DFT results

In the lab, Co on SiC shows a Schottky barrier for electrons of 1.4 eV (300 K, n-type, highest reported value).
Q: What does r2SCAN with HSE06 band edges give for Co on 4H-SiC(000-1) (remark: this method failed its lab check)?
A: The n-type barrier height is 1.54 eV and the p-type barrier height is 1.59 eV.